Simulation summary

HfSiTe (#139); r2SCAN+D4; E_form -0.73 eV atom⁻¹
CsAsS2 (C2/c); r2SCAN+rVV10; E_form -0.76 eV atom⁻¹